DFT results

HSE06 hybrid DFT gives C$_{17}$H$_{14}$O$_{5}$S (P-1) a calculated electronic band gap of 3.71 eV.
HSE06 hybrid DFT gives Cd$_{2}$AlAsS$_{2}$ (R3m) a calculated electronic band gap of 1.53 eV.
HSE06 hybrid DFT predicts that a Si-on-Hf substitution paired with a Sr-on-Hf substitution in ferroelectric orthorhombic hafnium oxide (remark: the host may rearrange around Si_Hf–Sr_Hf(0); shallow levels aren't counted) has an upper limit of the stable charge-state range of 0 e.
r2SCAN+rVV10 gives MoSi$_{2}$(110) deposited on PtIn$_{2}$(111) an ideal work of separation (W$_{sep}$) of 1.87 J m-2, a minimum interfacial distance of 2.62 Å and a ΔΦ (MoSi$_{2}$ relative to PtIn$_{2}$) of -0.103 eV.
HSE06 hybrid DFT gives a zinc divacancy in cubic zinc telluride (remark: the host may rearrange around v_Zn–v_Zn(0); v_Zn–v_Zn can rearrange into a lower defect) a metastable (0/−) thermodynamic transition level above the valence band edge of 0.68 eV and a metastable (0/−) thermodynamic transition level below the conduction band edge of 1.56 eV.
TASK predicts that KPbIrH6 (P3m1) has a hole effective mass m$_{h}$* harmonically averaged over directions of 2.954 m0.
r2SCAN+U gives RbPb2UBr8 (P2/m, #10) a magnetization M of 0.25 Bohr magnetons per atom.
HSE06 hybrid DFT gives Fe$_{3}$OF$_{5}$ (P2$_{1}$) a largest sphere-integrated Fe moment magnitude of 3.85 Bohr magnetons and a largest sphere-integrated O moment magnitude of 0.18 Bohr magnetons.
r2SCAN meta-GGA predicts that Zr$_{2}$CoP$_{2}$ (P6$_{3}$/mmc) has a Zr 4d projected DOS at the Fermi level (states/eV per Zr atom) of 0.31, a Co 3d projected DOS at the Fermi level (states/eV per Co atom) of 0.44 and a P 3p projected DOS at the Fermi level (states/eV per P atom) of 0.054.
r2SCAN+rVV10 predicts that Ti$_{7}$Nb$_{3}$Ga$_{3}$Sb$_{3}$ (P-62m) (remark: the magnetic order is undecided) has a magnetization M of 0.00 Bohr magnetons per atom.
r2SCAN+rVV10 predicts that BaSrPd (C2/m) has an atomic volume of 41.9 Å³ per atom.
r2SCAN meta-GGA gives BaNiTiS$_{3}$ (Cmcm) a d ln M/d ln V of 11.5 and a B of 76.2 GPa.
r2SCAN meta-GGA predicts that BaMoFeP$_{2}$ (I-4m2) has an average interband dielectric loss factor ε″ over the 800–2500 nm band of 19.
r2SCAN+rVV10 predicts that Tl$_{4}$TeSe (P2$_{1}$/m) has a distance to the convex hull of 24 meV per atom, a cohesive energy of 2.80 eV per atom, a ρ$_{calc}$ of 9.04 g/cm^3 and a spin-orbit-corrected formation energy per atom of -0.295 eV per atom.
r2SCAN meta-GGA gives Ti2CrNi (P4/mmm) a ρ$_{calc}$ of 6.25 g/cm^3.
r2SCAN meta-GGA gives Ti$_{2}$Ni$_{2}$InBi (I-42d) a high-frequency dielectric constant of 23.9, a lattice contribution to the permittivity ε$_{latt}$ of 7.44, a n of 4.89, a birefringence δ of 0.010, a normal-incidence reflectance below the band gap of 0.436 and an α$_{e}$ of 22.5 Å³ per formula unit.
r2SCAN with HSE06 band edges gives an Al-on-Si substitution in olivine-type Mg$_{2}$SiSe$_{4}$ (remark: further charges may be stable) a 0–0 transition energy for electron capture starting from charge state 0 of 2.58 eV, a relaxation energy for electron capture in charge state 0 of 0.57 eV, a mean phonon energy E$_{ph}$ for capture of an electron by the 0 charge state of 29 meV, a lower-bound Huang-Rhys factor for capture of an electron by the defect with charge 0 of 19.5, a classical barrier for nonradiative electron capture in the 0 charge state of 1.78 eV and a vertical emission energy for radiative electron capture by the 0 state of 2.01 eV.
r2SCAN meta-GGA predicts that Ba4Ti3O10 (Fmm2) has an electron polaron level below the CBM of 1.19 eV, an electron self-trapping energy of 0.37 eV and a Ti-site electron polaron level below the conduction band edge of 1.19 eV.
r2SCAN with spin–orbit coupling predicts that conduction electrons in K$_{2}$NaGaAs$_{2}$ (Ibam) has a maximum power factor divided by relaxation time at 300 K with a Seebeck coefficient magnitude of at least 100 μV/K of 18 ×10¹⁰ W/(m K² s).
r2SCAN meta-GGA gives La$_{4}$OS$_{4}$Cl$_{2}$ (Cmc2$_{1}$) an electron DOS mass m$_{de}$ of 2.5 m0, an effective density of states in the conduction band at 300 K of 1e+20 per cm³, an E$_{CB2}$ − E$_{CB1}$ of 0.00 eV, a hole effective mass m$_{p}$* of 3.5 m0, a valence-band density-of-states effective mass of 7.3 m0 and a N$_{V}$ (300 K) of 4.9e+20 per cm³.
r2SCAN+rVV10 gives α-Bi$_{4}$(P$_{2}$Se$_{6}$)$_{3}$ a valence-band density-of-states effective mass of 2.8 m0, a N$_{V}$ (300 K) of 1.2e+20 per cm³ and an E(VB) − E(VB−1) of 0.00 eV.
DFT (PBEsol) gives Sc$_{2}$RuPt (P4/mmm) (+1% biaxial strain in the (100) plane) a minimum optical phonon frequency ω$_{min}$ at the Γ point (imaginary modes negative) of 122.6 cm^-1.
DFT (PBEsol) gives HfZr$_{3}$O$_{8}$ (I-42m) a calculated widest gap in the density of states around E$_{F}$ of 4.091 eV and a calculated energy of the lowest unoccupied state relative to the highest occupied state of 4.091 eV.
MS0 predicts that orthorhombic MgSiN2 (Pna21) (+1.6% biaxial strain in the (001) plane, other dimensions held) has a calculated electronic band gap of 4.53 eV. Experimentally, unstrained MgSiN2 (Pna21) has a band gap of 5.6 eV (X-ray emission and absorption).
r2SCAN+rVV10 gives K$_{3}$U$_{3}$GeS$_{8}$ (R-3m) an absolute value of eQV_zz/h at the germanium nucleus of 9.10 MHz and a highest Ge NQR frequency of 1.52 MHz.
r2SCAN meta-GGA gives BaBiBO$_{4}$ (barium bismuth oxyborate) (P2$_{1}$/m) (at 300 K) a median speed of heat-carrying phonons along the lowest-κ direction of 1.0 km s⁻¹ and a median lifetime of heat-carrying phonons along the direction of lowest thermal conductivity of 7.2 ps.
TM predicts that cubic dicalcium stannide (-1% uniaxial strain along [001]) has a strain energy of 1.061 meV per atom and an axial stress under uniaxial loading (tensile positive) of -0.667 GPa.
r2SCAN+rVV10 predicts that CsSr$_{2}$PuCl$_{8}$ (Pmmm) has a distance to the convex hull of 70 meV per atom, a cohesive energy of 4.21 eV per atom, a ρ$_{calc}$ of 3.90 g/cm^3 and a spin-orbit-corrected formation energy per atom of -2.628 eV per atom.
HSE06 hybrid DFT gives TlCoCl$_{3}$ (thallium cobalt trichloride) (P6$_{3}$/mmc) (-1.6% biaxial strain in the (10-10) plane) a largest local spin magnetic moment μ$_{spin}$ of 2.699 Bohr magnetons, a strain energy of 1.903 meV per atom and a half-trace of the in-plane stress tensor (compression negative) of -0.771 GPa.
r2SCAN+rVV10 gives SrHgPaBr$_{6}$ (P-31c) an absolute value of eQV_zz/h at the bromine nucleus of 47.9 MHz and a highest Br NQR frequency of 26.2 MHz.
r2SCAN+rVV10 predicts that β-silicon carbide has a magnetization M of 0.00 Bohr magnetons per atom.
r2SCAN meta-GGA gives Y$_{3}$PdPt$_{2}$ (Cmmm) an atomic volume of 21.2 Å³ per atom.